DFT results

formula & space group & theory & spontaneous electric polarisation (P_s) [μC cm⁻²] & switching energy barrier ΔE (upper limit) [meV per atom] & upper bound on the polar well depth [meV per atom] & total-energy difference E(nonpolar reference) − E(polar) [meV per atom] \\
\hline
LaHfF7 & P21 & r2SCAN & 0.7 & 1.9 & 1.9 & 1.9 \\